1T-HfS2 [No. 164] / MACE-MPA-0+D3(BJ) (machine-learned potential) / unit cell volume (3 atoms): 64.77 Å³
ZnInSnN3 [No. 9] / r2SCAN+rVV10 / unit cell volume (24 atoms): 337.2 Å³ / volume per atom: 14.05 Å³
LaCoSb [I41md] / OFR2 / unit cell volume (12 atoms): 276.7 Å³
CrF2 [No. 12] / r2SCAN+U / unit cell volume: 330.2 Å³ / number of formula units Z: 8